Calculated properties

[r2SCAN] In4Rh5Fe (P4/mmm): elastic constant (C11) = 263 GPa, elastic constant (C12) = 118 GPa, elastic constant (C13) = 158 GPa, elastic constant (C33) = 215 GPa, elastic constant (C44) = 93.3 GPa, elastic constant (C66) = 84.8 GPa
[r2SCAN] Sc6BiSe5 (C2/m): elastic constant (C46) = 25.6 GPa
[r2SCAN] GaPtZr (P-62c): elastic constant (C11) = 283 GPa, elastic constant (C12) = 116 GPa, elastic constant (C13) = 124 GPa, elastic constant (C33) = 236 GPa, elastic constant (C44) = 90.5 GPa
[r2SCAN] SrCa6Rh (C2/c): elastic constant (C44) = 10.3 GPa, elastic constant (C55) = 9.6 GPa, elastic constant (C66) = 8.7 GPa, elastic constant (C15) = -2.8 GPa, elastic constant (C25) = 0.6 GPa, elastic constant (C35) = 2.9 GPa
[r2SCAN] AlZn5Sc2 (Amm2): elastic constant (C44) = 37.9 GPa, elastic constant (C55) = 23.5 GPa, elastic constant (C66) = 64.9 GPa
[r2SCAN] Sc3Mn2IrGe3 (Amm2): elastic constant (C11) = 189 GPa, elastic constant (C12) = 58.8 GPa, elastic constant (C13) = 82.5 GPa, elastic constant (C22) = 186 GPa, elastic constant (C23) = 65.0 GPa, elastic constant (C33) = 219 GPa
[r2SCAN] TiTa6W5 (Immm): elastic constant (C44) = 82.3 GPa, elastic constant (C55) = 91.8 GPa, elastic constant (C66) = 81.4 GPa
[r2SCAN] Ta15Ba2O32 (R-3): elastic constant (C11) = 268 GPa, elastic constant (C12) = 84.1 GPa, elastic constant (C13) = 102 GPa, elastic constant (C33) = 208 GPa, elastic constant (C44) = 78.6 GPa, elastic constant (C14) = 0.3 GPa
[r2SCAN+rVV10] SnIn2ZnAs4 (I-42m): elastic constant (C11) = 88.7 GPa, elastic constant (C12) = 48.4 GPa, elastic constant (C13) = 48.6 GPa, elastic constant (C33) = 90.8 GPa, elastic constant (C44) = 42.3 GPa, elastic constant (C66) = 42.0 GPa
[r2SCAN] K3SbO4 (P2/c): elastic constant (C46) = -14.2 GPa
[r2SCAN+rVV10] Mg3Si4O10(OH)2 (P-1): elastic constant (C11) = 237 GPa, elastic constant (C12) = 59.9 GPa, elastic constant (C13) = -0.5 GPa, elastic constant (C22) = 235 GPa, elastic constant (C23) = 5.2 GPa, elastic constant (C33) = 59.5 GPa
[r2SCAN+rVV10] InZnBa4 (P4/mmm): elastic constant (C11) = 30.1 GPa, elastic constant (C12) = 9.8 GPa, elastic constant (C13) = 9.6 GPa, elastic constant (C33) = 22.0 GPa, elastic constant (C44) = 8.0 GPa, elastic constant (C66) = 15.3 GPa
[r2SCAN] RbHS2O7 (P21/c): elastic constant (C46) = 0.4 GPa
[r2SCAN+rVV10 and r2SCAN] SiTe (C2): elastic constant (C11) = 32.9 GPa, elastic constant (C12) = 12.5 GPa, elastic constant (C13) = 14.6 GPa, elastic constant (C22) = 89.5 GPa, elastic constant (C23) = 2.7 GPa, elastic constant (C33) = 25.4 GPa
[r2SCAN] BiRhTe (P213): elastic constant (C11) = 204 GPa, elastic constant (C12) = 52.3 GPa, elastic constant (C44) = 50.6 GPa
[r2SCAN] Y4AuZn2Al (R-3m): elastic constant (C11) = 129 GPa, elastic constant (C12) = 47.7 GPa, elastic constant (C13) = 39.5 GPa, elastic constant (C33) = 140 GPa, elastic constant (C44) = 34.0 GPa, elastic constant (C14) = -13.1 GPa
[r2SCAN+rVV10] C9H12Cl2N4 (P-1): elastic constant (C24) = 1.8 GPa, elastic constant (C25) = 0.2 GPa, elastic constant (C26) = 0.3 GPa, elastic constant (C34) = 6.7 GPa, elastic constant (C35) = -1.9 GPa, elastic constant (C36) = -2.5 GPa
[r2SCAN] RhCaSr2O6 (P2_1/c): elastic constant (C44) = 58.1 GPa, elastic constant (C55) = 49.9 GPa, elastic constant (C66) = 71.1 GPa, elastic constant (C15) = -3.5 GPa, elastic constant (C25) = 4.9 GPa, elastic constant (C35) = -6.9 GPa
[r2SCAN+U] VZnBaF7 (P2_1/c): elastic constant (C46) = -7.2 GPa
[r2SCAN] Zn2PtBa (Cmcm): elastic constant (C44) = 18.5 GPa, elastic constant (C55) = 34.8 GPa, elastic constant (C66) = 18.7 GPa
[r2SCAN] MgYSi3 (Cmcm): elastic constant (C44) = 11.4 GPa, elastic constant (C55) = 56.1 GPa, elastic constant (C66) = 21.2 GPa
[r2SCAN] Al3CuSe5 (P1): elastic constant (C44) = 23.7 GPa, elastic constant (C55) = 36.3 GPa, elastic constant (C66) = 39.7 GPa, elastic constant (C14) = -3.1 GPa, elastic constant (C15) = 0.6 GPa, elastic constant (C16) = 0.4 GPa
[r2SCAN+rVV10] PtRhSe4 (P2/m): elastic constant (C44) = 52.4 GPa, elastic constant (C55) = 23.1 GPa, elastic constant (C66) = 23.8 GPa, elastic constant (C15) = 0.3 GPa, elastic constant (C25) = 8.5 GPa, elastic constant (C35) = -7.0 GPa
[r2SCAN] VRhMnSe4 (P1): elastic constant (C45) = 2.5 GPa, elastic constant (C46) = 0.6 GPa, elastic constant (C56) = 8.5 GPa